PbSn (I-4m2) by PBE => cell volume (4 atoms) 124.0 Å³